DFT results

Task: estimate the r²SCAN result for Cr2VS4 [No. 12].
Answer: mean on site force constant (Cr) 181 N/m, mean on site force constant (V) 138 N/m and mean on site force constant (S) 158 N/m

Q: What does r²SCAN give for Mg3SeS2 [Immm]?
A: The mean on site force constant (Mg) is 72 N/m, the mean on site force constant (Se) is 109 N/m and the mean on site force constant (S) is 99 N/m.

Q: What does r²SCAN give for BaZn2Sn2 [P4/nmm]?
A: The mean on site force constant (Ba) is 58 N/m, the mean on site force constant (Zn) is 57 N/m and the mean on site force constant (Sn) is 85 N/m.

Task: estimate the r2SCAN+U result for Ba3Fe2PtO9 [No. 186].
Answer: mean on site force constant (Ba) 101 N/m, mean on site force constant (Fe) 277 N/m, mean on site force constant (Pt) 646 N/m and mean on site force constant (O) 147 N/m

Q: What does r²SCAN give for TbBi2O4Br [No. 123]?
A: The mean on site force constant (Tb) is 191 N/m, the mean on site force constant (Bi) is 214 N/m, the mean on site force constant (O) is 155 N/m and the mean on site force constant (Br) is 35 N/m.

Task: estimate the r2SCAN+rVV10 result for Rb2PtCl6 [No. 225].
Answer: mean on site force constant (Rb) 26 N/m, mean on site force constant (Pt) 435 N/m and mean on site force constant (Cl) 93 N/m

Q: What does r²SCAN give for AuGaCr4S8 [No. 216]?
A: The mean on site force constant (Au) is 64 N/m, the mean on site force constant (Ga) is 149 N/m, the mean on site force constant (Cr) is 191 N/m and the mean on site force constant (S) is 160 N/m.

Q: What does r²SCAN give for Ca3Si9B36C [No. 160]?
A: The mean on site force constant (Ca) is 105 N/m, the mean on site force constant (Si) is 281 N/m, the mean on site force constant (B) is 336 N/m and the mean on site force constant (C) is 463 N/m.

Task: estimate the r²SCAN result for ThCr2Si2-type YIr2Si2.
Answer: mean on site force constant (Y) 104 N/m, mean on site force constant (Ir) 278 N/m and mean on site force constant (Si) 220 N/m

Q: What does r2SCAN+rVV10 give for Bi3In3Se8 [No. 166]?
A: The mean on site force constant (Bi) is 76 N/m, the mean on site force constant (In) is 82 N/m and the mean on site force constant (Se) is 69 N/m.

Task: estimate the r²SCAN result for LaCrAsO [No. 129].
Answer: mean on site force constant (La) 174 N/m, mean on site force constant (Cr) 115 N/m, mean on site force constant (As) 117 N/m and mean on site force constant (O) 135 N/m

Q: What does r2SCAN+rVV10 give for Cu2MnSnTe2Se2 [C2]?
A: The mean on site force constant (Cu) is 65 N/m, the mean on site force constant (Mn) is 93 N/m, the mean on site force constant (Sn) is 153 N/m, the mean on site force constant (Te) is 120 N/m and the mean on site force constant (Se) is 122 N/m.